{"formula": "cubic CaF2(311) slab", "sg": "Fm-3m", "case": "11.5 Å thick film", "xc": "DFT-LDA", "remark": "doubtful: it includes the strain energy of another functional's geometry", "surface energy γ [J/m2]": 1.2, "experiment": "CaF2 (fluorite, Fm-3m): surface energy 0.45 J/m² (controlled cleavage)"}
{"formula": "InAlAs2 (001) with a Sc5Si3 overlayer", "xc": "r2SCAN meta-GGA", "interfacial energy γ [J/m2]": -0.37}
{"formula": "orthorhombic ordered Mg0.75Zn0.25O", "sg": "Pmmm", "case": "N_{O} defect, 2s site at (0.5, 0, 0.24), at the chemical potential limit giving the lowest defect formation energy", "xc": "r2SCAN with HSE06 band edges", "E_form (EF at midgap) [eV]": 2.56}
{"formula": "LaIrAl4", "sg": "Cmcm", "xc": "r2SCAN meta-GGA", "interband ε2 at 0.5 eV": 50, "interband ε2 at 0.75 eV": 52, "interband ε2 at 1 eV": 39, "interband ε2 at 1.25 eV": 32, "interband ε2 at 1.5 eV": 28, "interband ε2 at 2 eV": 17}
{"formula": "monoclinic ordered Cs0.5Li0.5Cl", "sg": "C2/c", "xc": "r2SCAN+rVV10 and r2SCAN", "centre wavenumber of the strongest Raman band [cm-1]": 185, "percent area of the most intense Raman band": 21, "scattering efficiency of the strongest Raman line [×10⁻⁹ per cm per sr]": 9.0, "spectrally integrated Raman efficiency (all bands) [×10⁻⁹ per cm per sr]": 43, "average high-frequency dielectric constant ε∞": 2.48}
{"formula": "triclinic C20H12Cl4N2O2", "sg": "P-1", "xc": "r2SCAN+rVV10", "m*h (7° off [10−1]) [m₀]": 2.3, "m*h (13° off [110]) [m₀]": 21, "m*h (16° off [1−11]) [m₀]": 37}
{"formula": "AlAs (110)/AlInN2 (100) [wurtzite (11-20)] interface", "xc": "r2SCAN+rVV10", "W_sep [J/m2]": 1.59, "minimum distance across the interface d_min [Å]": 1.85, "interfacial dipole shift [eV]": 0.76}
{"formula": "orthorhombic InGa2AlSb4", "sg": "Aem2", "xc": "DFT (PBEsol)", "calculated bandgap energy [eV]": 0.2}